compound; space group; system; functional; result
ordered Sn0.2Ge0.4Si0.4; Imm2, orthorhombic; -; HSE06; "computed largest E_g near the Fermi energy 0.549 eV; computed E_LUMO − E_HOMO 0.549 eV"
ScRhTe; F-43m, cubic; Pd(Rh) center, 1 in 8; HSE06; "computed largest E_g near the Fermi energy 0.866 eV; computed E_LUMO − E_HOMO 0.000 eV"
K3YCl6; R-3, rhombohedral; Se(Cl) center, 1 in 24; HSE06; "computed largest E_g near the Fermi energy 3.127 eV; computed E_LUMO − E_HOMO 1.749 eV; net spin magnetic moment per cell 1 μ_B; largest on-site spin moment 0.698 μ_B"
Cd4SSe2Te; Amm2; O substituting for S, 1 in 4; DD-r2SCANH; "computed largest E_g near the Fermi energy 0.892 eV; computed E_LUMO − E_HOMO 0.892 eV"
ordered GaTe0.375Se0.125S0.5; P1, triclinic; Se(Te)^× center (site 1 of 3), 32-atom cell; rVV10; "computed largest E_g near the Fermi energy 0.421 eV; computed E_LUMO − E_HOMO 0.421 eV"
SbAsO3; -; Va(Sb)^× center in a sheet, 30-atom cell; HISS; "computed largest E_g near the Fermi energy 2.920 eV; computed E_LUMO − E_HOMO 2.417 eV; net spin magnetic moment per cell 1 μ_B; largest on-site spin moment 0.232 μ_B"
CaH2CdO2Cl2; P3m1, trigonal; Ca(Cd)^× center, 32-atom cell; r2SCAN+D4; "computed largest E_g near the Fermi energy 4.188 eV; computed E_LUMO − E_HOMO 4.188 eV"
ordered Mg0.4Zn0.6S; Imm2, orthorhombic; Va(Zn)^× center (site 2 of 2), 30-atom cell; DD-RSH-CAM; "computed largest E_g near the Fermi energy 3.063 eV; computed E_LUMO − E_HOMO 0.000 eV; net spin magnetic moment per cell 2 μ_B; largest on-site spin moment 0.432 μ_B"